Calculated properties

1. VRh2Pt intermetallic [P4/mmm]: r2SCAN meta-GGA colour CIELAB (L*) 87, colour CIELAB (a*) -1, colour CIELAB (b*) 0.00, colour CIELAB (C*) 1
2. Sc6Cu5 intermetallic [Immm]: r2SCAN meta-GGA colour CIELAB (L*) 71, colour CIELAB (a*) 4, colour CIELAB (b*) 10, colour CIELAB (C*) 11
3. Mg3Ga4Al4 intermetallic [Immm]: r2SCAN meta-GGA colour CIELAB (L*) 88, colour CIELAB (a*) -3, colour CIELAB (b*) -4, colour CIELAB (C*) 5
4. Ti3Pd2Al3 intermetallic [Immm]: r2SCAN meta-GGA colour CIELAB (L*) 79, colour CIELAB (a*) 0.00, colour CIELAB (b*) 5, colour CIELAB (C*) 5